Compound & Symmetry & System & Method & Remark & Result & measured \\
\hline
Bi2Sr2O2Se3 & No. 12 & - & r2SCAN with spin–orbit coupling & The undoped crystal's own electrons and holes change the coefficient by 10 μV/K or more up to 10¹⁸ per cm³ at 900 K, and the second set's often at heavier doping and lower temperature too. Those values hang on the gap, and on giving electrons and holes the same relaxation time. r2SCAN usually makes a gap too narrow. HSE06 gives these bands a gap of 1.24 eV & electrical conductivity per relaxation time σ/τ of the undoped material at 600 K 0.00040 ×10¹⁸ per Ω m s; electrical conductivity per relaxation time σ/τ of the undoped material at 900 K 0.020 ×10¹⁸ per Ω m s & - \\
B4N2PAs & No. 8 & on the lattice of B4N2PSb & r²SCAN & - & mean nearest-neighbour distance 1.604 Å; ⟨d⟩ from the As site to its 3 NNs 2.127 Å & - \\
Rh2ScGe & No. 139 & (101)-oriented surface, top layer half a layer of Sc, then Rh & r²SCAN & - & displacement of surface scandium atoms away from the middle of the slab -0.15 Å & - \\
Ga4InPSb4 & No. 82 & - & optB86b-vdW & - & formation energy per atom -0.14 eV atom⁻¹ & - \\
rhombohedral BiBa2SbO6 & - & - & HSE & - & lowest optical phonon frequency at Γ (imaginary shown as negative) 22.43 cm-1 & - \\
MnCdSe2 & No. 8 & +0.8% biaxial strain in the (001) plane & mBJ & - & maximum spin magnetic moment on a single atom 4.250 μB & - \\
MgCu2Si2 & I4/mmm & - & GGA-PBEsol & - & bulk elastic modulus 109 GPa & - \\
Co9NbTaTi & No. 38 & neutral cobalt vacancy (next to 8 Co, 2 Nb and 2 Ta), 24-atom cell, from the pure elements & MACE-MPA-0 (machine-learned potential) & doubtful: the cells may differ in a second way, such as a distortion that only some of them made, so their differences needn't come from the stated change & defect formation enthalpy ΔHf 1.79 eV & - \\
Sc6As2PSe3 & C2/m & - & r²SCAN & - & bare intraband plasma frequency ħω_p 3.77 eV; lowest principal unscreened plasma frequency 3.11 eV; lowest plasmon energy 1.44 eV; width of the transparency window above the plasmon 0.00 eV; absorptance averaged over the solar spectrum in the opaque limit 59 %; fraction of daylight transmitted by a 10-nm-thick film 53 % & - \\
In3IrLa8 & No. 186 & - & r²SCAN & - & partial DOS of La 5d states at EF per eV and La atom 0.36; partial DOS of La 4f states at EF per eV and La atom 0.053; partial DOS of Ir 5d states at EF per eV and Ir atom 0.13; partial DOS of In 5s states at EF per eV and In atom 0.012; partial DOS of In 5p states at EF per eV and In atom 0.21 & - \\
YSmGeBr2 & No. 156 & - & r2SCAN+rVV10 & 4f levels left out & theoretical direct gap Eg^dir 0.63 eV & - \\
AuAg2NaCl8 & No. 10 & - & r2SCAN+rVV10 & - & electric field gradient Vzz at Na 1.31 ×10²¹ V/m²; (Vxx − Vyy)/Vzz at the Na site 0.64; modulus of the sodium nuclear quadrupole coupling e²Qq/h 3.29 MHz; highest Na NQR frequency 1.75 MHz & - \\
In1.25Al0.75O3 & R-3c & random alloy & HSE & - & theoretical Eg 3.57 eV & - \\
paralstonite barium calcium carbonate & - & - & r²SCAN & - & frequency of the strongest IR mode 1445 cm-1; IR intensity of the most intense mode 4206 km/mol; sum of infrared (IR) band intensities 6324 km/mol; highest infrared-active longitudinal optical mode frequency 1557 cm-1 & - \\
CdCaAsCl & No. 166 & on the lattice of CaZnAsCl & PET-OMAD-S+D3(BJ) (machine-learned potential) & - & lowest optical phonon frequency at Γ (imaginary shown as negative) 59.55 cm-1 & - \\
KAg2MnCl8 & P-1 & - & r2SCAN+U+rVV10 & - & Bader partial charge averaged over K sites 0.88 e; Bader partial charge averaged over Ag sites 0.82 e; Bader partial charge averaged over Mn sites 1.60 e; Bader partial charge averaged over Cl sites -0.52 e & - \\
CdI2/PbI2 bilayer & - & - & r2SCAN+rVV10 & - & E_bind 8.55 meV Å⁻²; interlayer distance 3.824 Å; interface dipole Δ -0.009 eV & - \\
Na2Al2O(BO3)2 & Cc & - & r²SCAN & - & theoretical Eg 5.23 eV & - \\
ScHo2K3O6 & No. 12 & - & r2SCAN shifted to the HSE06 gap & 4f levels left out & absorption threshold for vertical transitions at α = 1 μm⁻¹ 5.79 eV; theoretical energy difference ΔE (absorption onset minus band gap) 0.31 eV; absorption threshold for vertical transitions at α = 10 μm⁻¹ 5.94 eV; 589 nm absorption coefficient due to k-conserving transitions 0.00 per μm; limiting efficiency of a 0.5-micrometre-thick solar cell based on the direct absorption spectrum 0.0 % & - \\
Heusler SnHfCo2 & No. 225 & neutral tin vacancy, Sn-rich & r²SCAN & ends as Co on Sn's site beside a vacancy of Co & unrelaxed defect formation energy 4.65 eV; change in total magnetic moment 2 μB & - \\
rock-salt sodium bromide & No. 225 & - & optB88-vdW & - & lattice parameter along the a axis 5.945 Å & a = 5.96 Å (cubic, single crystal) \\
Ti2CuBa2F14 & No. 15 & - & r²SCAN & - & theoretical Eg 1.96 eV & - \\
YPdTeO6 & P-31c & - & r²SCAN & - & magnitude of the Pd spin magnetic moment with spin-orbit coupling 0.57 μB & - \\
C18H12N4 & No. 2 & at 2 GPa & PBEsol+D3(BJ) & - & hole effective mass (harmonic mean over directions) 0.616 m₀ & - \\
trirutile-type Bi2MgO6 & - & +1% biaxial strain in the (001) plane, other dimensions held & LDA & - & strain energy 2.163 meV/atom; average in-plane stress (tensile positive) 2.659 GPa & - \\
CuLaBaSe3 & No. 62 & (101)-oriented surface, top layer Cu, then half a layer of Se and Se, from the bulk band edges & HSE & - & conduction band minimum below the vacuum level 3.95 eV & - \\
Hf2FeAl3 & P63/mmc & - & r²SCAN & - & maximum ρλ over the transport axes 39.1 ×10⁻¹⁶ Ω m² & - \\
SnMgNa2Se4 & No. 82 & - & r2SCAN+D3(BJ)-ATM & - & static dielectric constant κ 7.8 & - \\
In7P2As3Sb2 & No. 160 & - & SCAN+rVV10 & - & theoretical Eg 0.00 eV & - \\
AlGa3N2P2 & No. 38 & neutral antisite aluminum on the gallium sublattice (site 2 of 2), 32-atom cell, from the pure elements & GGA-PBEsol & - & defect formation enthalpy ΔHf -0.97 eV & - \\
Ti3Hf & No. 194 & - & r²SCAN & - & density of states at the Fermi energy 0.88 per eV per atom & - \\
CoY2Si & No. 38 & - & r²SCAN & - & bulk elastic modulus 72 GPa & - \\